Computed values

## TiP (0001) surface (P6$_3$/mmc), top layer a half layer of P, then Ti
r²SCAN results
scalar surface stress ½ Tr f (positive if tensile): 0.5 N/m

## La$_2$MgRh$_4$Ge$_3$ (P$\bar{4}$m2)
r²SCAN results
density of states at the Fermi energy: 0.68 per eV per atom

## AgBi2F8 (C2/m)
r2SCAN and HSE06 results
optical permittivity ε$_{opt}$: 3.58
phonon contribution to the static permittivity: 34.8
refractive index: 1.89
Δn: 0.465
R (below E$_g$): 0.095
high-frequency polarizability α$_∞$: 16.3 Å³ per formula unit

## kesterite-type Cu$_2$CoSnSe$_4$
r²SCAN results
minimum Co–Se interatomic distance: 2.40 Å
minimum Cu–Se interatomic distance: 2.41 Å
minimum Sn–Se interatomic distance: 2.59 Å